First-principles data

We ran WC on Cu2ZrP2 in P-3m1 and found that its density of states within about 0.2 eV of the Fermi energy is 0.148 states/eV per atom. When the point defect Zr_i in Zr(PO4)F in C2/c (growth conditions most conducive to defect formation) is calculated with r2SCAN with HSE06 band edges (remark: further charges may be stable), the E_form (E_F at midgap) is 2.89 eV. We ran r2SCAN+D4 on Sb2Po2Se in R-3m and found that its E_form is -0.14 eV per atom. When a-Ga12Sb50Te38 is calculated with r2SCAN+rVV10 (remark: a learned potential made the glass), the mass density is 5.88 g/cm3. When a nearest-neighbor Li_i–N_O pair in wurtzite zinc oxide is calculated with HSE (remark: N_O–Li_i(+4) may not be converged; shallow levels aren't counted), the maximum stable charge is 4 e. When conduction-band electrons in Ba3P4 in Fdd2 is calculated with r2SCAN + SOC (remark: The undoped crystal's own electrons and holes change the coefficient by 10 μV/K or more up to 10¹⁸ per cm³ at 600 K and up to 10¹⁹ at 900 K, and the second set's often at heavier doping and lower temperature too. Those values hang on the gap, and on giving electrons and holes the same relaxation time. r2SCAN usually makes a gap too narrow. HSE06 gives these bands a gap of 1.09 eV), the maximum PF/τ at 300 K is 7.5 ×10¹⁰ W/(m K² s), the maximum PF/τ at 600 K is 22 ×10¹⁰ W/(m K² s) and the maximum PF/τ at 900 K is 35 ×10¹⁰ W/(m K² s). When Ti2Ni in I4/mmm is calculated with MVS, the theoretical E_g is 0.00 eV. We ran r2SCAN shifted to the HSE06 gap on MgCdSi2P4 in I-4 and found that its long-wavelength index of refraction is 2.90, its clamped-ion dielectric permittivity ε(∞) is 8.41, its RI at 589 nm is 3.20, its optical anisotropy Δn in the long-wavelength limit is 0.017, its Δn(589 nm) is 0.005 and its energy at which direct absorption first reaches 1 per micrometre is 2.66 eV. When amorphous Co75B20Cr5 is calculated with r²SCAN (remark: a learned potential made the glass; this method failed its lab check), the lattice thermal conductivity κ_L at 300 K is 0.93 W/m-K. We ran GGA-PBEsol on Rb5KSOTe in P4mm and found that its E_form is -0.95 eV per atom. We ran r²SCAN on NaCdAs in Pnma and found that its stiffness matrix element C44 is 24.5 GPa, its stiffness matrix element C55 is 25.0 GPa and its stiffness matrix element C66 is 13.9 GPa. When Mg2ZrRh2 in Cmmm is calculated with r²SCAN, the worst-axis resistivity scaling figure of merit ρ_0 × λ is 33.4 ×10⁻¹⁶ Ω m². When Cs3LaCe2Te6 in C2/m is calculated with r2SCAN+rVV10, the convex hull distance ΔE_hull is 0.0 meV/atom, the cohesive energy of the solid is 4.23 eV per atom, the ρ is 5.17 g/cm3 and the DFT+SOC formation energy is -1.699 eV per atom. When an Ag(001) coating on Sc2O3(110) (bixbyite type) is calculated with r2SCAN+rVV10 with HSE06 band edges, the electron barrier height is 2.39 eV. We ran r²SCAN on Ba4PtNi in C2/m and found that its ρ is 4.957 g/cm3, its mean nearest-neighbour distance is 3.099 Å, its a is 17.01 Å, its b is 4.529 Å, its cell parameter along the c axis is 7.860 Å and its β (conventional cell) is 117.3 degrees. We ran r2SCAN with HSE06 band edges on the point defect C_P in In3GaP4 in P-43m and found that its (0/1-) level relative to the valence band maximum is 0.05 eV and its (0/1-) level's depth below the conduction band minimum is 1.52 eV. We ran r2SCAN+U on LiCrO2 in Fd-3m and found that its EFG tensor eigenvalue V_zz for Li is -0.055 ×10²¹ V/m², its η of the EFG at Li is 0.25, its magnitude of C_Q(Li) is 0.053 MHz, its highest nuclear quadrupole resonance frequency of lithium is 0.027 MHz, its EFG tensor eigenvalue V_zz for Cr is -0.51 ×10²¹ V/m² and its η of the EFG at Cr is 0.61. When AlB4N5 in I-4 (+3% strain applied along the [001] axis) is calculated with TPSS, the hole effective mass m_h* harmonically averaged over directions is 0.590 m_0, the elastic strain energy is 9.537 meV/atom and the σ (uniaxial, tension positive) is 15.55 GPa. We ran HSE06+D3 on Ba2B6O9(OH)4 in P21 and found that its a is 6.781 Å, its b is 8.660 Å, its cell parameter along the c axis is 8.402 Å and its angle between the a and c axes is 100.73 degrees. We ran r²SCAN on TiTa2Sb in P42/mmc and found that its Fermi-level density of states g(E_F) in the presence of SOC is 1.00 per eV per atom. We ran r²SCAN on V8Rh in I4/mmm (+1.2% strain applied along the [001] axis) and found that its strain averaged over the two transverse directions is -0.395 %. We ran r²SCAN on Mg6InSn in P4/mmm and found that its interband part of Im ε(ω) at a photon energy of 0.5 eV is 45, its interband part of Im ε(ω) at a photon energy of 0.75 eV is 18, its interband part of Im ε(ω) at a photon energy of 1 eV is 38, its interband part of Im ε(ω) at a photon energy of 1.25 eV is 43, its interband part of Im ε(ω) at a photon energy of 1.5 eV is 37 and its interband part of Im ε(ω) at a photon energy of 2 eV is 29. We ran HSE on the point defect O_N in InGa3N4 in Cm (position 2a, x/a = 0.43, y/b = 0, z/c = 0.74) (remark: further charges may be stable) and found that its (1+/0) level relative to the valence band maximum is 2.16 eV and its (1+/0) level's depth below the conduction band minimum is 0.02 eV. When Zr3Ni4 in R-3 is calculated with r²SCAN, the interband part of Im ε(ω) at a photon energy of 0.5 eV is 85, the interband part of Im ε(ω) at a photon energy of 0.75 eV is 59, the interband part of Im ε(ω) at a photon energy of 1 eV is 39, the interband part of Im ε(ω) at a photon energy of 1.25 eV is 31, the interband part of Im ε(ω) at a photon energy of 1.5 eV is 27 and the interband part of Im ε(ω) at a photon energy of 2 eV is 21. We ran r²SCAN on Ti3ZnAl2 in P4/mmm and found that its width of the hyperbolic region is 0.00 eV and its absorptive part ε_2 of the interband dielectric function averaged from 800 to 2500 nm is 33. When WSi2N4 on CdI2 is calculated with HSE06 with r2SCAN's spin-orbit shift, the theoretical E_g(CdI2) is 3.12 eV and the theoretical E_g(WSi2N4) is 2.73 eV. We ran GGA-PBEsol on NiCuAl in Amm2 and found that its density of states within about 0.2 eV of the Fermi energy is 0.365 states/eV per atom, its G_Hill is 59.59 GPa, its VRH-averaged elastic modulus E is 155.7 GPa, its Voigt-Reuss-Hill Poisson ratio ν_VRH is 0.306, its aggregate compressional wave velocity V_P is 5.949 km/s and its transverse sound velocity v_t of the polycrystalline aggregate is 3.145 km/s. When Sc2S in I4/mmm is calculated with PET-OMAD-S (machine-learned potential) (remark: without LO-TO splitting), the highest phonon wavenumber at q = 0 (without LO–TO splitting) is 319 cm⁻¹. When Cu3As4O6F6 in Cm is calculated with r2SCAN shifted to the HSE06 gap, the energy at which direct absorption first reaches 1 per micrometre is 3.46 eV, the theoretical onset energy in excess of the band gap E_g is 0.02 eV, the energy at which direct absorption first reaches 10 per micrometre is 3.50 eV, the direct-transition absorption coefficient α(589 nm) is 0.00 per μm and the maximum theoretical PV efficiency for a 0.5-micrometer-thick absorber (direct absorption only) is 1.4 %. We ran r2SCAN with HSE06 band edges on the point defect Si_B in Ba7Zr(BO3)6 in R-3 (growth conditions most conducive to defect formation) (remark: further charges may be stable) and found that its E_form (E_F at midgap) is 0.24 eV. We ran r2SCAN+rVV10 shifted to the HSE06 gap on RhF5 (rhodium pentafluoride) in C2/c and found that its theoretical onset energy in excess of the band gap E_g is 0.01 eV, its energy at which direct absorption first reaches 10 per micrometre is 1.77 eV, its direct-transition absorption coefficient α(589 nm) is 0.18 per μm and its maximum theoretical PV efficiency for a 0.5-micrometer-thick absorber (direct absorption only) is 22.1 %. We ran GGA-PBEsol on SiSO in I212121 and found that its volume is 18.3 Å3/atom.